Computed values

r2SCAN run on Ti6FeTe2 in P-62m finished: σ_abs/V for a small spherical nanoparticle in water at λ = 400–700 nm = 12 μm²/μm³, σ_abs/V for a small spherical nanoparticle in water at λ = 700–1350 nm = 4.3 μm²/μm³
r²SCAN+rVV10 run on La8NSe4S3 in R-3m finished: σ_abs/V for a small spherical nanoparticle in water at λ = 400–700 nm = 27 μm²/μm³, σ_abs/V for a small spherical nanoparticle in water at λ = 700–1350 nm = 14 μm²/μm³
r2SCAN run on ordered Ba0.5Sr0.5B6 in Fm-3m, No. 225 finished: σ_abs/V for a small spherical nanoparticle in water at λ = 400–700 nm = 4.6 μm²/μm³, σ_abs/V for a small spherical nanoparticle in water at λ = 700–1350 nm = 0.05 μm²/μm³
r2SCAN run on Pd2AuGa in Fmmm, No. 69 finished: σ_abs/V for a small spherical nanoparticle in water at λ = 400–700 nm = 16 μm²/μm³, σ_abs/V for a small spherical nanoparticle in water at λ = 700–1350 nm = 3.5 μm²/μm³
r2SCAN run on Mo2Pd3Pt4 in C2/m, No. 12 finished: σ_abs/V for a small spherical nanoparticle in water at λ = 400–700 nm = 6.2 μm²/μm³, σ_abs/V for a small spherical nanoparticle in water at λ = 700–1350 nm = 2.5 μm²/μm³
r2SCAN run on Pd6Te in R-3m finished: σ_abs/V for a small spherical nanoparticle in water at λ = 400–700 nm = 19 μm²/μm³, σ_abs/V for a small spherical nanoparticle in water at λ = 700–1350 nm = 4.8 μm²/μm³
r2SCAN run on CuAgSn in F-43m, No. 216 finished: σ_abs/V for a small spherical nanoparticle in water at λ = 400–700 nm = 23 μm²/μm³, σ_abs/V for a small spherical nanoparticle in water at λ = 700–1350 nm = 1.2 μm²/μm³
r2SCAN run on Ba5Pt2Ag in I4/mcm finished: σ_abs/V for a small spherical nanoparticle in water at λ = 400–700 nm = 31 μm²/μm³, σ_abs/V for a small spherical nanoparticle in water at λ = 700–1350 nm = 8.6 μm²/μm³
r2SCAN run on Hf2CuGe in P21/m finished: σ_abs/V for a small spherical nanoparticle in water at λ = 400–700 nm = 19 μm²/μm³, σ_abs/V for a small spherical nanoparticle in water at λ = 700–1350 nm = 7.6 μm²/μm³
r2SCAN run on Ca3Pd2Au in Cmmm finished: σ_abs/V for a small spherical nanoparticle in water at λ = 400–700 nm = 39 μm²/μm³, σ_abs/V for a small spherical nanoparticle in water at λ = 700–1350 nm = 3.6 μm²/μm³
r2SCAN run on Y5PdSe4 in C2/m, No. 12 finished: σ_abs/V for a small spherical nanoparticle in water at λ = 400–700 nm = 29 μm²/μm³, σ_abs/V for a small spherical nanoparticle in water at λ = 700–1350 nm = 10 μm²/μm³
r2SCAN run on NiCoPdS4 in Imma finished: σ_abs/V for a small spherical nanoparticle in water at λ = 400–700 nm = 17 μm²/μm³, σ_abs/V for a small spherical nanoparticle in water at λ = 700–1350 nm = 5.7 μm²/μm³
r2SCAN run on Ca3Ag2Zn4 in C2/m, No. 12 finished: σ_abs/V for a small spherical nanoparticle in water at λ = 400–700 nm = 30 μm²/μm³, σ_abs/V for a small spherical nanoparticle in water at λ = 700–1350 nm = 4.5 μm²/μm³
r2SCAN run on Y2Ni4Ge3P in P4mm, No. 99 finished: σ_abs/V for a small spherical nanoparticle in water at λ = 400–700 nm = 18 μm²/μm³, σ_abs/V for a small spherical nanoparticle in water at λ = 700–1350 nm = 8.9 μm²/μm³
r2SCAN run on Mg5Rh2Ag in Pbam finished: σ_abs/V for a small spherical nanoparticle in water at λ = 400–700 nm = 19 μm²/μm³, σ_abs/V for a small spherical nanoparticle in water at λ = 700–1350 nm = 6.5 μm²/μm³
r2SCAN run on HfTi2Ni9 in P4/mmm, No. 123 finished: σ_abs/V for a small spherical nanoparticle in water at λ = 400–700 nm = 7.4 μm²/μm³, σ_abs/V for a small spherical nanoparticle in water at λ = 700–1350 nm = 1.6 μm²/μm³